Crystal  Symmetry  Functional  Conduction-electron plasma energy [eV]
Sr2LuS3  P-3m1, trigonal  r2SCAN, from the optical spectrum  3.35